Computed values

## Ti4InSnC2 in P-6m2
DFT (r2SCAN) results
ΔEf: -0.8 eV atom⁻¹

## monoclinic LiTa₃O₈(110) on a tetragonal Ba₃SiO₅(112) substrate
r2SCAN+rVV10 results
ideal work of separation: 0.99 J/m2
shortest interfacial contact distance: 1.80 angstrom
interfacial dipole: 1.24 eV

## Hf₃Rh₂Pd₂ in #12
DFT (r2SCAN) results
plasma frequency ωp: 3.22 eV
Fermi-surface rms average of vF: 3.73 ×10⁵ m/s
interconnect figure of merit ρλ: 19.3 ×10⁻¹⁶ Ω m²
minimum plasma frequency: 2.92 eV
maximum plasma frequency: 3.57 eV
ρλ along the most favorable axis: 15.5 ×10⁻¹⁶ Ω m²

## Rb₂CrO₄ in #62, (010) slab, O termination above Rb₂CrO₂
DFT (r2SCAN) results
filled surface-state position with respect to the VB maximum: 0.32 eV
half the trace of the surface stress tensor (tensile positive): 0.0 N/m

## Pd₈InSi₂ in #12
DFT (r2SCAN) results
plasma frequency ωp: 4.60 eV
Fermi-surface rms average of vF: 5.89 ×10⁵ m/s
interconnect figure of merit ρλ: 14.6 ×10⁻¹⁶ Ω m²
minimum plasma frequency: 4.35 eV
maximum plasma frequency: 4.90 eV
ρλ along the most favorable axis: 12.9 ×10⁻¹⁶ Ω m²

## Ta₃BC₂ in #139
DFT (r2SCAN) results
plasma frequency ωp: 6.56 eV
Fermi-surface rms average of vF: 7.94 ×10⁵ m/s
interconnect figure of merit ρλ: 9.22 ×10⁻¹⁶ Ω m²
minimum plasma frequency: 6.51 eV
maximum plasma frequency: 6.59 eV
ρλ along the most favorable axis: 9.14 ×10⁻¹⁶ Ω m²

## Hf₃MnN in #63
DFT (r2SCAN) results
volume per atom: 16 Å³/atom

## Sr8NiIn2 in C2/m
DFT (r2SCAN) results
average Bader volume of Sr: 35.9 Å^3
average Bader volume of Ni: 51.1 Å^3
average Bader volume of In: 73.2 Å^3